Calculated properties

Q: What does r2SCAN with HSE06 band edges give for a Ca3Sr/a-Al2O3 stack (remark: a learned potential made the glass; doubtful)?
A: The hole barrier is 5.072 eV.

Task: estimate the r2SCAN with HSE06 band edges result for a crystalline TiAlN2/a-HfO2 stack, interfacial oxygen 4.5 nm⁻² (remark: a learned potential made the glass; doubtful).
Answer: hole barrier 3.251 eV